Simulation summary

Formula & Symmetry & Functional & Vibrational Helmholtz free energy at 50 K [meV/atom] & Vibrational Helmholtz free energy at 100 K [meV/atom] & Vibrational Helmholtz free energy at 200 K [meV/atom] & Vibrational Helmholtz free energy at 298 K [meV/atom] & Vibrational Helmholtz free energy at 600 K [meV/atom] & Vibrational Helmholtz free energy at 1000 K [meV/atom] \\
\hline
orthorhombic BaLaON & Pca21, No. 29 & r2SCAN & 38 & 34 & 16 & -13 & -141 & -369 \\
monoclinic Sr2InHfO6 & P21/c, No. 14 & r2SCAN & 49 & 46 & 33 & 10 & -100 & -302 \\
orthorhombic Cs4Ni3F10 & Cmce, No. 64 & r2SCAN+U & 38 & 34 & 15 & -13 & -142 & -371 \\
tetragonal SrAl4 & I4/mmm, No. 139 & r2SCAN & 38 & 35 & 20 & -6 & -126 & -344 \\
tetragonal SrTa2O6 & P4/mmm, No. 123 & r2SCAN & 62 & 60 & 49 & 30 & -64 & -246 \\
LiAsF6·3H2O & P63mc & r2SCAN+rVV10 & 152 & 150 & 141 & 125 & 48 & -102 \\
monoclinic Ag2MnS3 & Cc, No. 9 & r2SCAN & 29 & 22 & -3 & -39 & -191 & -453 \\
monoclinic HgPdP2O7 & C2/c, No. 15 & r2SCAN & 87 & 84 & 73 & 55 & -30 & -196 \\